First-principles data

When manganese sulfide (MnS) (R-3m, No. 166) is calculated with WC, the unit cell volume (hexagonal axes, Z = 3) is 97.31 Å³ and the volume per atom is 16.22 Å³.

When CoNaKF4 (Fmm2, No. 42) is calculated with SevenNet-l3i5+D3(BJ) (machine-learned potential), the volume of the conventional unit cell is 403.7 Å³ and the number of formula units Z is 4.

We ran r²SCAN on Sn2RuY (Cmcm, No. 63) and found that its unit cell volume (16 atoms) is 346.1 Å³ and its volume per atom is 21.63 Å³.

We ran HISS on WTa2B6 (R-3m, No. 166) and found that its cell volume (hexagonal axes, Z = 3) is 239.8 Å³ and its volume per atom is 8.880 Å³.

When Ca2ZnN2 (C2/m) is calculated with r²SCAN, the conventional cell volume (20 atoms) is 326.7 Å³ and the volume per atom is 16.33 Å³.

We ran HSE06 on VCsCl6 (C2/m, No. 12) and found that its unit cell volume is 535.0 Å³ and its number of formula units Z is 2.

We ran LDA on germanium monosulfide (GeS) (Cmcm, No. 63) and found that its volume of the conventional unit cell (Z = 4) is 147.3 Å³.

When FeBaF4 (Cmc2_1, No. 36) is calculated with HSEsol, the conventional cell volume is 355.9 Å³ and the number of formula units Z is 4.

When MnTa2 (I4/mmm, No. 139) is calculated with PET-OMat-S (machine-learned potential), the unit cell volume (6 atoms) is 94.46 Å³.

When Fe2Ti2Zr2As3 (Ima2, No. 46) is calculated with SevenNet-l3i5 (machine-learned potential), the unit-cell volume (Z = 4) is 569.5 Å³ and the volume per atom is 15.82 Å³.

When CuPt2SrSi2 (P-3m1, No. 164) is calculated with PBEsol, the cell volume is 106.9 Å³, the number of formula units Z is 1 and the volume per atom is 17.81 Å³.

We ran PBEsol on AgSbS2 (R-3m) and found that its volume of the conventional unit cell (hexagonal axes, Z = 3) is 243.4 Å³ and its volume per atom is 20.29 Å³.

When V2SeO4F2 (Imma) is calculated with PBE+U, the cell volume V (36 atoms) is 524.9 Å³ and the volume per atom is 14.58 Å³.

We ran HSE06 on Cu4Si2TeSe5 (Cm) and found that its unit-cell volume is 526.1 Å³ and its number of atoms in the cell is 24.

We ran HSE06 on Al4CuPt2 (C2/m, No. 12) and found that its volume of the unit cell (14 atoms) is 203.5 Å³.

We ran PET-OMat-S (machine-learned potential) on indium phosphide (InP) (I4/mcm, No. 140) and found that its cell volume V (Z = 8) is 344.7 Å³.

When TaMo2TcS8 (Cmcm) is calculated with HSE06+D3, the unit-cell volume (Z = 4) is 809.3 Å³.

When VScSiGe (Pmc2_1, No. 26) is calculated with SevenNet-l3i5 (machine-learned potential), the cell volume V is 131.2 Å³ and the number of atoms in the cell is 8.

We ran r²SCAN on MgTb2BaO5 (Pnma, No. 62) and found that its unit cell volume is 502.2 Å³ and its number of formula units Z is 4.

When Hg2Cd3S3Te2 (I-4m2, No. 119) is calculated with Stillinger-Weber (force field), the unit-cell volume is 563.5 Å³ and the number of formula units Z is 2.

When RhMn2Ti (Cmcm, No. 63) is calculated with r²SCAN, the unit cell volume (Z = 4) is 232.6 Å³.

We ran rev-vdW-DF2 on HfZrTiPtS8 (P2/m) and found that its unit cell volume (12 atoms) is 245.6 Å³ and its volume per atom is 20.46 Å³.

We ran rigid-ion Morse (force field) on ZrGeSi2O8 (P3m1) and found that its volume of the unit cell is 257.2 Å³, its number of formula units Z is 1 and its volume per atom is 21.43 Å³.

We ran r²SCAN on Lu2MnNi3Ge4 (C222) (remark: doubtful: a missing or small moment may come from starting with too little spin, or none) and found that its cell volume V (Z = 2) is 308.9 Å³ and its volume per atom is 15.44 Å³.